{"formula": "AgGeSiAs3", "sg": "P1, triclinic", "xc": "HSE06", "conventional cell volume (Z = 1) [Å³]": 138.5, "volume per atom [Å³]": 23.09}
{"formula": "Cu2TiS3", "sg": "P21/m, monoclinic", "xc": "r²SCAN+rVV10", "conventional cell volume [Å³]": 214.3, "number of atoms in the cell": 12}
{"formula": "CuSbTe2", "sg": "Amm2", "xc": "LDA", "conventional cell volume (Z = 2) [Å³]": 195.1, "volume per atom [Å³]": 24.38}
{"formula": "Ga2AlAs3", "sg": "P3m1", "xc": "PET-MAD-S 1.6 (machine-learned potential)", "conventional cell volume (6 atoms) [Å³]": 137.1}
{"formula": "BiSbSeTe2", "sg": "R3m, rhombohedral", "xc": "PBE+D3", "conventional cell volume (hexagonal axes) [Å³]": 474.0, "number of formula units Z": 3, "volume per atom [Å³]": 31.60}
{"formula": "SbI2Cl", "sg": "P-1, triclinic", "xc": "r²SCAN+rVV10", "conventional cell volume [Å³]": 310.5, "number of formula units Z": 2}
{"formula": "LaIrIn2", "sg": "Cmcm, orthorhombic", "xc": "HSE06", "conventional cell volume (16 atoms) [Å³]": 372.1, "volume per atom [Å³]": 23.26}
{"formula": "RuIr5", "sg": "Cmmm, orthorhombic", "xc": "r²SCAN", "conventional cell volume [Å³]": 168.8, "number of formula units Z": 2}